formula, symmetry, method, result
Ti5Ga3, Cmmm, GGA-PBEsol, unit cell volume (Z = 2) 247.7 Å³
Rb6Si10O23, Amm2, r²SCAN, unit cell volume (78 atoms) 1228 Å³; volume per atom 15.75 Å³
Mo3As5, Cm, r2SCAN+rVV10, unit cell volume 553.9 Å³; number of atoms in the cell 32; volume per atom 17.31 Å³
Y2ScAlO6, R-3, GGA-PBEsol, "unit cell volume (hexagonal axes, 30 atoms) 337.1 Å³"
AlSiP, P3m1, r²SCAN, conventional cell volume (6 atoms) 123.2 Å³
RuRhP, F-43m, GGA-PBEsol, unit cell volume 165.2 Å³; number of formula units Z 4
SrPbHf2Si6O18, P312, GGA-PBEsol, unit cell volume (Z = 1) 381.1 Å³; volume per atom 13.61 Å³
Rb2Pt, Pn-3m, r2SCAN+rVV10, conventional cell volume 346.9 Å³; number of formula units Z 2; volume per atom 57.82 Å³
Mg2SnF6, P-31m, r²SCAN, cell volume V (Z = 1) 121.9 Å³; volume per atom 13.54 Å³
LuGdIn2, Fm-3m, MACE-MPA-0 (machine-learned potential), volume of the conventional unit cell (16 atoms) 424.3 Å³; volume per atom 26.52 Å³
Cd5MgS4TeSe, Pm, r²SCAN, volume of the unit cell (Z = 1) 323.8 Å³
Pb2Gd22O35, P2/m, r²SCAN, unit cell volume 880.9 Å³; number of formula units Z 1; volume per atom 14.93 Å³
Hf3TiRh4Si4, Cc, GGA-PBEsol, unit cell volume 724.9 Å³; number of formula units Z 4
Ti4C, Pm-3m, SCAN, cell volume V (5 atoms) 75.16 Å³
Ag5Fe3O8, R-3m, r2SCAN+U, unit cell volume (hexagonal axes) 620.6 Å³; number of atoms in the cell 48; volume per atom 12.93 Å³
CoPt2Ni9, P4/mmm, PET-OMat-S (machine-learned potential), unit-cell volume (Z = 1) 140.2 Å³